hexagonal TlAs$_{4}$O$_{6}$I [#191]
functional: r2SCAN+rVV10
conventional cell volume: 221.2 Å³
number of formula units Z: 1

tetragonal ordered AgCl$_{0.5}$Br$_{0.5}$ [#123]
functional: WC
conventional cell volume (4 atoms): 80.12 Å³

orthorhombic CdBaH$_{4}$F$_{8}$ [#22]
functional: DFT (r2SCAN)
conventional cell volume (Z = 4): 690.9 Å³

Li2Ti6O13 [C2/m]
functional: DFT (r2SCAN)
conventional cell volume: 520.4 Å³
number of formula units Z: 2
volume per atom: 12.39 Å³